DFT results

At the SevenNet-0 (machine-learned potential) level, ilmenite-type CaSnO3 (applied [1-100]–[11-20] shear of +2.25%) shows a strain energy of 1.179 meV atom⁻¹ and a shear stress of 1.211 GPa.

At the r2SCAN+SOC level, CB electrons in 2-MnP4 (P-1) (remark: The undoped crystal's own electrons and holes change the coefficient by 10 μV/K or more up to 10¹⁸ per cm³ at 600 K and up to 10¹⁹ at 900 K, and the second set's often at heavier doping and lower temperature too. Those values hang on the gap, and on giving electrons and holes the same relaxation time. r2SCAN usually makes a gap too narrow. HSE06 gives these bands a gap of 1.52 eV) shows a maximum power factor per unit relaxation time (PF/τ) at 300 K of 24 ×10¹⁰ W/(m K² s), a maximum power factor per unit relaxation time (PF/τ) at 600 K of 52 ×10¹⁰ W/(m K² s) and a maximum power factor per unit relaxation time (PF/τ) at 900 K of 66 ×10¹⁰ W/(m K² s).

According to r²SCAN, NaSmS2 (R-3m) (600 K) has a median velocity of phonons carrying heat along the worst-conducting direction of 1.9 km s⁻¹ and a median lifetime of the phonons responsible for heat conduction along the hardest heat-flow direction of 10 ps.

At the r2SCAN+SOC level, NaTlCaCl6 (P-31c) shows a magnitude of the valence-band spin splitting of 0.00 meV, a valence-band spin-splitting coefficient α of 0.00 eV Å, a conduction-electron spin splitting of 0.00 meV and a SOC-induced spin-splitting parameter α (conduction band) of 0.00 eV Å.

According to SevenNet-l3i5 (machine-learned potential), BaSrRhH5 (Imm2) has a formation enthalpy of -0.5 eV per atom.

According to r²SCAN, Mn2NbGa (P4/mmm) has an absorptive part ε2 of the interband dielectric function averaged from 800 to 2500 nm of 24.

At the GGA-PBEsol level, NaNiTl2F6 (I4/mmm) shows a total magnetic moment per atom of 0.1 μ_B/atom.

At the GW (G0W0@r2SCAN) level, beta-SeO2 (Pmc21) ((001) biaxial strain, ε = -0.8%) shows a calculated bandgap energy of 5.8 eV.